CdAlGe3Si3AsS (R3m, #160) by HSEsol -> volume of the conventional unit cell (hexagonal axes, 30 atoms) 657.0 Å³, volume per atom 21.90 Å³
La2MgSi2 (P4/mbm) by r²SCAN -> unit cell volume 255.3 Å³, number of atoms in the cell 10
TaNb3N4 (Cm, #8) by PET-OMAD-S (machine-learned potential) -> unit-cell volume 170.8 Å³, number of formula units Z 2
CaCuSn (P4/nmm) by GGA-PBEsol -> unit cell volume (Z = 2) 135.4 Å³
Zn4ScAlO7 (P6_3/mmc, #194) by rigid-ion Morse (force field) -> cell volume 288.7 Å³, number of atoms in the cell 26, volume per atom 11.10 Å³
HfPt2Ge3 (Pm, #6) by r²SCAN -> cell volume V 115.0 Å³, number of atoms in the cell 6
Au2Sn (I4/mmm, #139) by r²SCAN -> unit cell volume (6 atoms) 120.8 Å³
SnSiO4 (I4_1md, #109) by rigid-ion Morse (force field) -> cell volume V 245.0 Å³, number of atoms in the cell 24
C12H11N3O3 (P-1, #2) by r2SCAN+rVV10 -> unit-cell volume 555.1 Å³, number of formula units Z 2
PdSe2 (Pa-3, #205) by PET-OMat-S (machine-learned potential) -> cell volume V 247.8 Å³, number of atoms in the cell 12
AgHg2InSe4 (Cm, #8) by r²SCAN -> volume of the unit cell (16 atoms) 460.5 Å³
VO2 (Cmcm, #63) by r²SCAN (remark: doubtful: the run may have ended in a false, metastable or unconverged electronic or spin state) -> unit cell volume (24 atoms) 283.1 Å³